First-principles data

When Ba1 Cu2 S1 Se3 Si1 in P1 is calculated with r2SCAN+rVV10, the shortest Si–S bond length is 2.13 Å, the shortest Cu–S bond length is 2.25 Å, the shortest Si–Se bond length is 2.29 Å, the shortest Cu–Se bond length is 2.33 Å and the shortest Ba–S bond length is 3.26 Å.
We ran r2SCAN meta-GGA on Mn2CuGe in P4/mmm and found that its shortest Mn–Cu bond length is 2.66 Å and its shortest Mn–Ge bond length is 2.66 Å.
When As1 C1 Na3 O7 V1 in P2_1/m is calculated with r2SCAN+U, the shortest C–O bond length is 1.28 Å, the shortest As–O bond length is 1.68 Å, the shortest V–O bond length is 2.10 Å and the shortest Na–O bond length is 2.30 Å.
We ran r2SCAN meta-GGA on BaMg2FeH8 in P-3m1 and found that its shortest Fe–H bond length is 1.56 Å, its shortest Mg–H bond length is 1.91 Å and its shortest Ba–H bond length is 2.73 Å.
We ran r2SCAN+rVV10 on C17H14ClCuN5O2 in P-1 and found that its shortest O–H bond length is 0.99 Å, its shortest N–H bond length is 1.01 Å, its shortest C–H bond length is 1.08 Å, its shortest C–N bond length is 1.17 Å, its shortest C–O bond length is 1.25 Å and its dNN(C–C) is 1.36 Å.
We ran r2SCAN+rVV10 on Ba1 Bi1 Y1 in I4/mmm and found that its shortest Y–Bi bond length is 3.32 Å and its shortest Ba–Bi bond length is 3.65 Å.
When Ni8Ge2Si in C2/m is calculated with r2SCAN meta-GGA, the shortest Ni–Ge bond length is 2.31 Å and the shortest Ni–Si bond length is 2.32 Å.
When O32 Ta1 Ti15 in P-4m2 is calculated with r2SCAN+U, the shortest Ti–O bond length is 1.92 Å and the shortest Ta–O bond length is 1.95 Å.
We ran r2SCAN meta-GGA on Na2PaIrO6 in C2/m and found that its shortest Ir–O bond length is 1.94 Å, its shortest Pa–O bond length is 2.15 Å and its shortest Na–O bond length is 2.41 Å.
When Y(TeO3)Br in Pnma is calculated with r2SCAN meta-GGA, the shortest Te–O bond length is 1.85 Å, the shortest Y–O bond length is 2.18 Å and the shortest Y–Br bond length is 2.96 Å.
We ran r2SCAN meta-GGA on Cu4 P10 Si1 in R3m and found that its dNN(P–P) is 2.16 Å, its shortest Cu–P bond length is 2.18 Å and its shortest Si–P bond length is 2.50 Å.
When NaPb2InCl8 in P2/m is calculated with r2SCAN+rVV10, the shortest In–Cl bond length is 2.53 Å, the shortest Na–Cl bond length is 2.77 Å and the shortest Pb–Cl bond length is 2.78 Å.
When PrCrGe3 in P63/mmc is calculated with r2SCAN meta-GGA, the dNN(Ge–Ge) is 2.55 Å, the shortest Cr–Ge bond length is 2.56 Å and the shortest Pr–Ge bond length is 3.10 Å.
When Hf1 Ir1 Pt2 in P4/mmm is calculated with r2SCAN meta-GGA, the shortest Hf–Ir bond length is 2.79 Å and the dNN(Pt–Pt) is 2.79 Å.
We ran r2SCAN meta-GGA on Ba1 Cd1 O7 V2 in Pnma and found that its shortest V–O bond length is 1.64 Å, its shortest Cd–O bond length is 2.22 Å and its shortest Ba–O bond length is 2.68 Å.
When Hf1 In9 La2 in P4/mmm is calculated with r2SCAN meta-GGA, the shortest Hf–In bond length is 3.16 Å, the dNN(In–In) is 3.16 Å and the shortest La–In bond length is 3.31 Å.
When Ba2 N8 Np3 Sr1 in R3m is calculated with r2SCAN meta-GGA, the shortest Np–N bond length is 2.14 Å, the shortest Sr–N bond length is 2.46 Å and the shortest Ba–N bond length is 2.62 Å.
We ran r2SCAN meta-GGA on Gd2 Mg1 O6 Rh1 in P2_1/c and found that its shortest Rh–O bond length is 1.98 Å, its shortest Mg–O bond length is 2.03 Å and its shortest Gd–O bond length is 2.29 Å.
We ran r2SCAN meta-GGA on Al1 Co1 Ir1 V1 in F-43m and found that its shortest Co–Al bond length is 2.56 Å, its shortest V–Co bond length is 2.56 Å and its shortest V–Ir bond length is 2.56 Å.
We ran r2SCAN meta-GGA on Pt3 Y4 in R-3 and found that its shortest Y–Pt bond length is 2.82 Å.
We ran r2SCAN meta-GGA on O6 Rh1 Sr3 Yb1 in R-3c and found that its shortest Rh–O bond length is 2.07 Å, its shortest Yb–O bond length is 2.25 Å and its shortest Sr–O bond length is 2.51 Å.
We ran r2SCAN meta-GGA on Fe2 S1 Te3 in Pm and found that its shortest Fe–S bond length is 2.28 Å and its shortest Fe–Te bond length is 2.68 Å.
We ran r2SCAN meta-GGA on Ga6 Ir2 Rh1 in P-3m1 and found that its shortest Rh–Ga bond length is 2.53 Å and its shortest Ir–Ga bond length is 2.54 Å.
When CaPdAs2 in Cmcm is calculated with r2SCAN meta-GGA, the shortest Pd–As bond length is 2.46 Å and the shortest Ca–As bond length is 3.14 Å.